With r2SCAN, we obtain for Co4Ga [I4/m, No. 87] a plasma frequency of 6.51 eV, a rms Fermi velocity of 5.23 ×10⁵ m/s, a resistivity times mean free path of 8.57 ×10⁻¹⁶ Ω m², a lowest plasma frequency of 6.41 eV, a highest plasma frequency of 6.70 eV and a resistivity times mean free path along best axis of 7.22 ×10⁻¹⁶ Ω m².
With r2SCAN, we obtain for La2Pt3AlGe4 [P-4m2] a plasma frequency of 4.49 eV, a rms Fermi velocity of 6.73 ×10⁵ m/s, a resistivity times mean free path of 17.6 ×10⁻¹⁶ Ω m², a lowest plasma frequency of 3.04 eV, a highest plasma frequency of 5.06 eV and a resistivity times mean free path along best axis of 14.3 ×10⁻¹⁶ Ω m².
With r2SCAN, we obtain for BaPtGa3 [I4mm] a plasma frequency of 5.11 eV, a rms Fermi velocity of 6.86 ×10⁵ m/s, a resistivity times mean free path of 13.6 ×10⁻¹⁶ Ω m², a lowest plasma frequency of 4.08 eV, a highest plasma frequency of 5.56 eV and a resistivity times mean free path along best axis of 11.4 ×10⁻¹⁶ Ω m².
Calculations on La2PdPtSn4 [Pm, No. 6] with r2SCAN yield a plasma frequency of 3.87 eV, a rms Fermi velocity of 6.20 ×10⁵ m/s, a resistivity times mean free path of 21.5 ×10⁻¹⁶ Ω m², a lowest plasma frequency of 2.83 eV, a highest plasma frequency of 4.34 eV and a resistivity times mean free path along best axis of 17.7 ×10⁻¹⁶ Ω m².